First-principles data

1. rhombohedral BTO: rigid-ion Morse (force field) (remark: doubtful) unit cell volume (hexagonal axes, 15 atoms) 192.4 Å³
2. Rh2PdSi2 in P4/mbm: r2SCAN unit cell volume 133.5 Å³, number of atoms in the cell 10
3. BaCaPI in R3m: PBEsol volume of the conventional unit cell (hexagonal axes, Z = 3) 400.9 Å³
4. GdReO4I2 in I-4m2: r²SCAN+rVV10 unit cell volume (Z = 2) 393.9 Å³
5. In3GaAs2Sb2 in P3m1: PBE volume of the unit cell (8 atoms) 251.3 Å³, volume per atom 31.42 Å³
6. ordered Si0.5Ge0.5 in Imm2: r2SCAN unit-cell volume 255.9 Å³, number of atoms in the cell 12
7. Cs2AgPbBr6 in I4/m: PBEsol unit cell volume (Z = 2) 687.9 Å³
8. MnFeCoAs in F-43m: r2SCAN cell volume V 184.2 Å³, number of atoms in the cell 16
9. CrNbTcO6 in P4_2nm: r²SCAN+U conventional cell volume (18 atoms) 197.3 Å³, volume per atom 10.96 Å³
10. lithium trivanadate (LiV3O8) in P2_1/m: AM05 unit cell volume 276.5 Å³, number of formula units Z 2, volume per atom 11.52 Å³
11. V3Mo in Fm-3m: LDA unit cell volume 210.3 Å³, number of atoms in the cell 16
12. Ru2O2(SO4) in P21/c: r²SCAN+U unit-cell volume (36 atoms) 391.0 Å³
13. cubic zirconium carbide: MACE-MPA-0 (a learned potential that was trained on PBE), at its own relaxed structure and not DFT's conventional cell volume (8 atoms) 105.8 Å³
14. Zr4HfAlN6 in C2/m: HISS cell volume 305.2 Å³, number of formula units Z 2, volume per atom 12.72 Å³
15. ilmenite (TiFeO3): PBEsol volume of the unit cell (hexagonal axes) 303.1 Å³, number of atoms in the cell 30
16. monoclinic zirconium dioxide in P2_1/c: PET-OMat-S (machine-learned potential) volume of the unit cell 144.4 Å³, number of atoms in the cell 12